Task: estimate the PET-OMat-S (machine-learned potential) result for TaTiMo (P3m1).
Answer: shear modulus (Hill average) 49.46 GPa, Young's modulus (Hill average) 135.5 GPa, elastic constant C11 231.8 GPa, elastic constant C12 155.7 GPa, elastic constant C13 136.9 GPa and elastic constant C33 236.0 GPa

Task: estimate the PET-OMAD-S (machine-learned potential) result for Sr<sub>2</sub>MoWO<sub>8</sub> (I-4).
Answer: shear modulus (Hill average) 31.63 GPa, Young's modulus (Hill average) 82.39 GPa, highest zone-centre vibration of the computed cell 905.8 cm⁻¹, energy of mixing from SrMoO4 and SrWO4 in the I41/a structure 0.019 meV/atom, Poisson's ratio (Hill average) 0.302 and longitudinal speed of sound in a polycrystal 4.463 km/s

Task: estimate the MACE-MPA-0 (machine-learned potential) result for Mn<sub>2</sub>CoNi (P4/mmm).
Answer: shear modulus (Hill average) 82.82 GPa, Young's modulus (Hill average) 212.2 GPa, elastic constant C11 215.6 GPa, elastic constant C12 143.0 GPa, elastic constant C13 125.9 GPa and elastic constant C33 231.2 GPa

Q: What does DFT-PBEsol give for NaYSe<sub>2</sub> (R-3m) (-0.8% (0001) biaxial strain)?
A: The shear modulus (Hill average) is 27.07 GPa, the Young's modulus (Hill average) is 67.21 GPa, the elastic constant C11 is 95.18 GPa, the elastic constant C12 is 26.24 GPa and the elastic constant C13 is 23.81 GPa.

Task: estimate the PET-OMAD-S (machine-learned potential) result for Heusler HfCu<sub>2</sub>Al.
Answer: shear modulus (Hill average) 42.53 GPa, Young's modulus (Hill average) 115.3 GPa, elastic constant C11 167.5 GPa, elastic constant C12 116.3 GPa, elastic constant C44 59.74 GPa and Poisson's ratio (Hill average) 0.356

Task: estimate the DFT-PBE result for NaCl-type CsF.
Answer: shear modulus (Hill average) 9.53 GPa, Young's modulus (Hill average) 24.83 GPa, elastic constant C11 37.54 GPa, elastic constant C12 12.63 GPa and elastic constant C44 7.96 GPa
Experimentally, it has a shear modulus of 9.61 GPa (NaCl structure, polycrystal, 298 K, Voigt-Reuss-Hill average of single-crystal constants, from single-crystal elastic constants), a Young's modulus of 25.41 GPa (NaCl structure, polycrystal, 298 K, Voigt-Reuss-Hill average of single-crystal constants, from single-crystal elastic constants), a C11 of 44.06 GPa (NaCl structure, single crystal, 298 K, adiabatic, ultrasonic), a C12 of 13.8 GPa (NaCl structure) and a C44 of 7.03 GPa (NaCl structure, single crystal, 298 K, adiabatic, ultrasonic).

Q: What does MACE-MPA-0 (machine-learned potential) give for ScGaO<sub>3</sub> (R32)?
A: The shear modulus (Hill average) is 76.42 GPa, the Young's modulus (Hill average) is 200.5 GPa, the elastic constant C11 is 304.9 GPa, the elastic constant C12 is 140.8 GPa, the elastic constant C13 is 112.0 GPa and the elastic constant C33 is 264.7 GPa.

Task: estimate the SevenNet-l3i5 (machine-learned potential) result for TaNb<sub>5</sub>As<sub>2</sub>P<sub>4</sub> (Imm2).
Answer: shear modulus (Hill average) 91.79 GPa, Young's modulus (Hill average) 235.6 GPa, Poisson's ratio (Hill average) 0.283, longitudinal speed of sound in a polycrystal 6.326 km/s, transverse speed of sound in a polycrystal 3.479 km/s and elastic Debye temperature 451.0 K

Task: estimate the PET-OMat-S (machine-learned potential) result for PtSnO<sub>2</sub> (R-3m).
Answer: shear modulus (Hill average) 20.43 GPa, Young's modulus (Hill average) 57.73 GPa, elastic constant C11 113.3 GPa, elastic constant C12 82.93 GPa, elastic constant C13 113.0 GPa and elastic constant C33 278.2 GPa

Task: estimate the PET-OMAD-S (machine-learned potential) result for ordered In<sub>0.75</sub>Al<sub>0.25</sub>Sb (P-43m).
Answer: shear modulus (Hill average) 21.96 GPa, Young's modulus (Hill average) 56.06 GPa, elastic constant C11 61.23 GPa, elastic constant C12 32.13 GPa, elastic constant C44 28.93 GPa and Poisson's ratio (Hill average) 0.277

Q: What does DFT (LDA) give for sphalerite (ZnS)?
A: The shear modulus (Hill average) is 37.84 GPa, the Young's modulus (Hill average) is 99.18 GPa, the elastic constant C11 is 117.8 GPa, the elastic constant C12 is 71.83 GPa, the elastic constant C44 is 52.88 GPa and the Poisson's ratio (Hill average) is 0.310.
When it is measured, the shear modulus is 31.5 GPa (sphalerite, 298 K), the Young's modulus is 74.5 GPa (Cleartran grade), the C11 is 104 GPa (cubic, single crystal), the C12 is 65.3 GPa (cubic, 293 K), the C44 is 43.6 GPa (sphalerite, single crystal, 298 K) and the Poisson's ratio is 0.31 (cubic, polycrystal, 293 K).

Task: estimate the PET-OMAD-S (machine-learned potential) result for Hf6TaWC8 (I4/mmm).
Answer: shear modulus (Hill average) 167.0 GPa, Young's modulus (Hill average) 410.3 GPa, highest zone-centre vibration of the computed cell 685.4 cm⁻¹ and energy of mixing from Hf3TaC4 and Hf3WC4 in the P4/mmm structure -1.894 meV/atom